We ran rev-vdW-DF2 on a 2D sheet of Po3Bi2 (bilayer, one layer rotated by 180°, Po directly above Po) and found that its electron affinity is 4.7 eV.
We ran HSE on the (10-14) surface of NASICON-type SrZr4(PO4)6 (O termination above ZrO, from the bulk band edges) and found that its surface electron affinity is 2.0 eV.
We ran HSE on the (001) surface of orthorhombic perovskite KCdF3 (2 F termination above F, from the bulk band edges) and found that its surface electron affinity is 2.9 eV.
When the (001) surface of tetragonal Ag2BeSiS4 (space group I-4, no. 82) (a half layer of AgBe termination above 2 S, from the bulk band edges) is calculated with r²SCAN, the surface electron affinity is 3.7 eV.